Calculated properties

Rb7Fe2O8 (P21/c) by r2SCAN+U => conventional cell volume (Z = 4) 1383 Å³, volume per atom 20.34 Å³